First-principles data

We ran r2SCAN meta-GGA on Ba2NiCuZn6 (#225) and found that its highest NQR line (Zn) is 9.83 MHz. We ran r2SCAN meta-GGA on Mn(IO3)2 (#4) and found that its elastic constant (C44) is 25.5 GPa, its elastic constant (C55) is 29.8 GPa, its elastic constant (C66) is 17.3 GPa, its elastic constant (C15) is 1.0 GPa, its elastic constant (C25) is 0.2 GPa and its elastic constant (C35) is -1.2 GPa.